Simulation summary

compound & symmetry & theory & result \\
\hline
WN & P63/mmc & r2SCAN & conventional cell volume 80.70 Å³; number of formula units Z 4 \\
Ti₄MoN₅ & C2/m & PBEsol & unit cell volume 187.9 Å³; number of atoms in the cell 20; volume per atom 9.393 Å³ \\
CoNi2Si2 & I4/mmm & r2SCAN & conventional cell volume (Z = 2) 123.8 Å³; volume per atom 12.38 Å³ \\
Zn₂SeTe & P4̄m2 & Stillinger-Weber (force field) & unit cell volume (4 atoms) 102.6 Å³ \\
Co₄SSe₂Te & C222 & PBEsol & cell volume V (48 atoms) 786.5 Å³; volume per atom 16.38 Å³ \\
Sn₃CGe₂ & P4̄m2 & r2SCAN & cell volume 288.8 Å³; number of formula units Z 2 \\
MnNi & P4/mmm & r2SCAN & cell volume V 24.92 Å³; number of atoms in the cell 2 \\
TiPt2S3Se3 & Cm & PET-OMAD-S+D3(BJ) (machine-learned potential) & conventional cell volume (Z = 2) 328.1 Å³ \\
Hf₃Pd₂Al₄ & C2/m & r2SCAN & unit cell volume 311.6 Å³; number of atoms in the cell 18 \\
SrBC₂Cl & Ama2 & r2SCAN & unit cell volume 678.4 Å³; number of formula units Z 8 \\
ScNi₂Si₃ & I4/mmm & PBEsol & volume of the conventional unit cell 332.9 Å³; number of atoms in the cell 24 \\
TaNb₂N₃ & Cm & PBEsol & unit cell volume 127.6 Å³; number of formula units Z 2 \\